| compound | symmetry | method | result |
|---|---|---|---|
| O5PV | C2/c | LDA+U | volume of the unit cell 298.1 Å³; number of formula units Z 4; volume per atom 10.65 Å³ |
| GeSi | Pmma | BLYP | volume of the unit cell 92.85 Å³; number of atoms in the cell 4 |